First-principles data

[r2SCAN+SOC] orthorhombic TaFeIrPt (Pmmm): magnetocrystalline anisotropy K = 2.62 MJ/m³, MCA energy = 0.95 meV per magnetic atom, magnetocrystalline anisotropy field μ₀H_A = 17 T, hardness parameter κ = 4.59, upper bound on (BH)_max = 31 kJ/m³, spin contribution to the magnetization = 0.39 T
[r2SCAN+SOC] tetragonal Fe14RhIr (P4/mmm): magnetocrystalline anisotropy K = -1.27 MJ/m³, MCA energy = -0.11 meV per magnetic atom, spin contribution to the magnetization = 2.39 T
[r2SCAN+SOC] Cr3RhB3 (Cmcm): magnetocrystalline anisotropy K = 1.00 MJ/m³, MCA energy = 0.14 meV per magnetic atom
[r2SCAN+SOC] Ta2Fe3Co (P63/mmc): magnetocrystalline anisotropy K = 8.11 MJ/m³, MCA energy = 1.0 meV per magnetic atom, magnetocrystalline anisotropy field μ₀H_A = 17 T, hardness parameter κ = 2.68, upper bound on (BH)_max = 283 kJ/m³, spin contribution to the magnetization = 1.19 T
[r2SCAN+SOC] V4O3F9 (P1): magnetocrystalline anisotropy K = 0.029 MJ/m³, MCA energy = 0.0092 meV per magnetic atom, spin contribution to the magnetization = 0.29 T
[r2SCAN+SOC] Fe7ZnAl4 (P-3m1): magnetocrystalline anisotropy K = 0.49 MJ/m³, MCA energy = 0.066 meV per magnetic atom, magnetocrystalline anisotropy field μ₀H_A = 0.96 T, hardness parameter κ = 0.61, upper bound on (BH)_max = 332 kJ/m³, spin contribution to the magnetization = 1.29 T
[r2SCAN+SOC] tetragonal MnRh5Zn2 (I4/mmm): magnetocrystalline anisotropy K = 0.50 MJ/m³, MCA energy = 0.34 meV per magnetic atom
[r2SCAN+SOC] rhombohedral La2MnSnO6 (R-3): magnetocrystalline anisotropy K = 0.015 MJ/m³, MCA energy = 0.013 meV per magnetic atom